| formula | space group | system | theory | result |
|---|---|---|---|---|
| TbCuPb | P6_3mc | hole carriers | HSE06 | thermoelectric power at room temperature and a carrier density of 1e+18 cm⁻³ -11 μV K⁻¹; thermoelectric power at room temperature and a carrier density of 1e+19 cm⁻³ -11 μV K⁻¹; thermoelectric power at room temperature and a carrier density of 1e+20 cm⁻³ -11 μV K⁻¹; thermoelectric power at room temperature and a carrier density of 1e+21 cm⁻³ 1 μV K⁻¹ |
| Sr5Ca3Mn7FeO24 | Cm | - | HSE06 | magnitude of the largest Fe magnetic moment within atomic spheres 3.45 Bohr magnetons; magnitude of the largest Mn magnetic moment within atomic spheres 2.66 Bohr magnetons |
| Sr2BiPdO6 | P2_1/c | - | r²SCAN | modulus of rigidity 59.2 GPa; E 156 GPa; negative ratio of transverse to axial strain 0.32; mass per unit volume 7.10 g/cm3; bulk modulus (K) 140 GPa; Ranganathan–Ostoja-Starzewski anisotropy index 0.24 |
| ordered InP0.25As0.25Sb0.5 | Amm2 | - | PET-OMAD-S (machine-learned potential) | bulk modulus B 48 GPa |